Calculated properties

PBE run on tetragonal WSi2 (I4/mmm) finished: volume of the conventional unit cell = 81.78 Å³, number of formula units Z = 2